DFT results

Crystal; Symmetry; System; Method; Formation energy [eV per atom]
Au4Pd; I4/m, No. 87; -; r2SCAN; -0.07
Bi2Sb4Te9; -; 2D form; PBEsol; -0.12